With r2SCAN+rVV10, we obtain for F1 Sb3 Sr5 [I4/mcm, no. 140] a conventional cell volume of 1165 Å³ and a number of atoms in the cell of 36.
Calculations on Al2 Ga1 In1 P4 [I4̄2m, no. 121] with r2SCAN+rVV10 yield a conventional cell volume (16 atoms) of 343.5 Å³.
Calculations on Cu3Au-type Ag₃Au with GGA-PBEsol yield a conventional cell volume of 66.67 Å³ and a number of atoms in the cell of 4.
With GGA-PBEsol, we obtain for SnGeSi6 [R3m] a conventional cell volume (hexagonal axes) of 527.0 Å³ and a number of formula units Z of 3.
Calculations on Al5 As1 Bi2 Sb2 [R3m, no. 160] with r2SCAN meta-GGA yield a conventional cell volume (hexagonal axes) of 874.0 Å³ and a number of formula units Z of 3.
With GGA-PBE, we obtain for Al1 Cu2 In1 O4 [P2/m, no. 10] a conventional cell volume of 98.56 Å³ and a number of atoms in the cell of 8.
Calculations on Cs2TlNiF6 [Fm-3m] with PET-OMat-S (machine-learned potential) yield a conventional cell volume of 732.1 Å³, a number of atoms in the cell of 40 and a volume per atom of 18.30 Å³.
Calculations on Al2 Au8 Nb1 [C2/m, no. 12] with r2SCAN meta-GGA yield a conventional cell volume of 376.9 Å³, a number of atoms in the cell of 22 and a volume per atom of 17.13 Å³.
Calculations on Au20 Co18 Ge3 [P3, no. 143] with r2SCAN meta-GGA yield a conventional cell volume of 595.7 Å³, a number of formula units Z of 1 and a volume per atom of 14.53 Å³.
Calculations on CaLaAuZn [F-43m] with GGA-PBEsol yield a conventional cell volume (16 atoms) of 390.0 Å³.
Calculations on O3 Sr1 Zr1 [P4mm, no. 99] with GGA-PBE yield a conventional cell volume of 72.63 Å³ and a number of atoms in the cell of 5.
Calculations on Pt1 Si1 Ti1 [F4̄3m, no. 216] with DFT-LDA yield a conventional cell volume (Z = 4) of 196.2 Å³.